V4Fe4Ir5 (I4/m); DFT-r2SCAN; energy above hull: 115 meV/atom; cohesive energy: 5.92 eV/atom; states at Fermi level: 0.81 per eV per atom; unenhanced Sommerfeld coefficient: 24.8 mJ/(mol K²); density: 13.24 g/cm³; formation energy with spin-orbit coupling: -0.311 eV/atom
Ga4GeSb2Se (I-42m); r2SCAN+rVV10; vibrational entropy (50 K): 41.6 J/(mol K); vibrational entropy (100 K): 110.4 J/(mol K); vibrational entropy (200 K): 220.0 J/(mol K); vibrational entropy (298 K): 293.6 J/(mol K); vibrational entropy (600 K): 428.8 J/(mol K); vibrational entropy (1000 K): 529.6 J/(mol K)